Calculated properties

Q: What does DFT-r2SCAN give for trigonal cadmium zinc oxide CdZn3O4 (No. 156)?
A: The unit cell volume is 102.5 Å³, the number of atoms in the cell is 8 and the volume per atom is 12.81 Å³.

Task: estimate the DFT-r2SCAN result for orthorhombic gadolinium orthotantalate (GdTaO4) (No. 36).
Answer: unit cell volume 317.3 Å³ and number of formula units Z 4

Task: estimate the DFT-HSE06 result for tetragonal aluminium tantalate (AlTaO4) (No. 109).
Answer: unit cell volume (24 atoms) 247.0 Å³

Task: estimate the SevenNet-0 (machine-learned potential) result for cubic CaLaAu2 intermetallic (No. 225).
Answer: unit cell volume (Z = 4) 413.0 Å³ and volume per atom 25.82 Å³

Task: estimate the r2SCAN+SOC result for Ti2AlSiGe (Imm2).
Answer: unit cell volume 154.3 Å³ and number of atoms in the cell 10

Task: estimate the DFT-HSE06 result for MgTiV2O8 (C2/m).
Answer: unit cell volume 290.9 Å³, number of atoms in the cell 24 and volume per atom 12.12 Å³

Q: What does DFT-PBEsol give for tetragonal strontium titanium lead oxide SrTiPb2O6 (No. 99)?
A: The unit cell volume (10 atoms) is 140.2 Å³.

Task: estimate the DFT-r2SCAN result for trigonal hafnium molybdenum carbide Hf3Mo6C8 (No. 162).
Answer: unit cell volume (17 atoms) 196.2 Å³

Q: What does DFT-r2SCAN give for tetragonal zinc beryllium telluride ZnBe3Te4 (No. 121)?
A: The unit cell volume is 385.1 Å³ and the number of atoms in the cell is 16.

Task: estimate the DFT-PBEsol result for tetragonal tantalum vanadium oxide TaVO5 (No. 107).
Answer: unit cell volume 237.7 Å³ and number of formula units Z 2

Task: estimate the DFT-r2SCAN result for LaYSbO2 (I4mm).
Answer: unit cell volume (10 atoms) 212.9 Å³

Q: What does mBEEF give for tetragonal strontium barium sulfide Sr4BaS5 (No. 139)?
A: The unit cell volume (20 atoms) is 585.0 Å³ and the volume per atom is 29.25 Å³.

Q: What does GFN1-xTB (tight binding) give for tetragonal vanadium molybdenum carbide V3MoC4 (No. 123)?
A: The unit cell volume (Z = 1) is 71.74 Å³.

Task: estimate the PET-OMAD-S (machine-learned potential) result for monoclinic zirconium(IV) selenide (ZrSe2) (No. 11).
Answer: unit cell volume (6 atoms) 134.0 Å³

Q: What does DFT-PBE give for hexagonal-diamond Ge (P63/mmc)?
A: The unit cell volume is 95.58 Å³ and the number of atoms in the cell is 4.

Q: What does r2SCAN+rVV10 give for monoclinic calcium lanthanum silver telluride CaLaAgTe3 (No. 11)?
A: The unit cell volume (Z = 2) is 373.6 Å³.

Q: What does B3PW91 give for K2MgTiTe4 (I-42m)?
A: The unit cell volume (Z = 2) is 555.7 Å³ and the volume per atom is 34.73 Å³.

Task: estimate the r2SCAN+D4 result for orthorhombic C2H4S2 (No. 33).
Answer: unit cell volume (32 atoms) 444.7 Å³

Q: What does PBE+U give for α-manganese monosulfide?
A: The unit cell volume (Z = 4) is 147.0 Å³.

Task: estimate the MACE-MPA-0 (machine-learned potential) result for Sb2Te5 (Fdd2).
Answer: unit cell volume (56 atoms) 2423 Å³

Task: estimate the MACE-MPA-0 (machine-learned potential) result for NiAs-type AlAs (P63/mmc).
Answer: unit cell volume (4 atoms) 74.21 Å³

Task: estimate the rev-vdW-DF2 result for tetragonal antimonyl bromide (SbOBr) (No. 129).
Answer: unit cell volume (Z = 2) 120.2 Å³ and volume per atom 20.03 Å³

Q: What does PET-OMat-S (machine-learned potential) give for Ca3VO4 (P2/c)?
A: The unit cell volume is 210.5 Å³ and the number of atoms in the cell is 16.

Q: What does DFT-PBE give for HfN (P63/mmc)?
A: The unit cell volume (Z = 2) is 48.00 Å³ and the volume per atom is 12.00 Å³.

Q: What does DFT-PBEsol give for rhombohedral indium gallium antimonide In2Ga5Sb7 (No. 160)?
A: The unit cell volume (hexagonal axes, Z = 3) is 1272 Å³.

Task: estimate the DFT-HSE06 result for hexagonal barium hafnium arsenide BaHfAs2 (No. 194).
Answer: unit cell volume 210.6 Å³ and number of atoms in the cell 8

Q: What does DFT-HSE06 give for orthorhombic Cs2Sn2Br4ClI (No. 38)?
A: The unit cell volume (20 atoms) is 821.2 Å³.

Task: estimate the DFT-r2SCAN result for monoclinic niobium nitride Nb3N4 (No. 12).
Answer: unit cell volume 966.0 Å³, number of formula units Z 12 and volume per atom 11.50 Å³

Task: estimate the DFT-r2SCAN result for Ba2CdAs2 (Cmc21).
Answer: unit cell volume 657.6 Å³ and number of atoms in the cell 20

Task: estimate the DFT-PBEsol result for Sn2SeTe (I41/amd).
Answer: unit cell volume 458.1 Å³, number of formula units Z 4 and volume per atom 28.63 Å³

Task: estimate the DFT-HSE06 result for tetragonal Mg2Zn3TeS4 (No. 119).
Answer: unit cell volume 456.6 Å³ and number of formula units Z 2

Task: estimate the PBE+D2 result for antifluorite rubidium sulphide.
Answer: unit cell volume 454.8 Å³, number of formula units Z 4 and volume per atom 37.90 Å³